Calculated properties

crystal	space group	method	result
Ga2O3 (gallia)	R-3	DFT (PBEsol)	cell volume (hexagonal axes) 306.0 Å³; number of formula units Z 6; volume per atom 10.20 Å³
Mo4TiNb	P3m1	r2SCAN+SOC	cell volume (Z = 1) 95.68 Å³; volume per atom 15.95 Å³
PdCs2F6	Fm-3m	DFT (r2SCAN)	cell volume (36 atoms) 731.2 Å³; volume per atom 20.31 Å³
LuSr2SbO6	C2/m	AM05	cell volume (Z = 2) 277.8 Å³
MoHfN2	P-6m2	RPBE	cell volume 44.38 Å³; number of formula units Z 1
Nb	Fm-3m	DFT (PBE)	cell volume 74.61 Å³; number of atoms in the cell 4
CdLiLaAs2	P3m1	DFT (r2SCAN)	cell volume (Z = 1) 120.3 Å³
AgMgTm	P-62m	DFT (PBE)	cell volume 207.0 Å³; number of formula units Z 3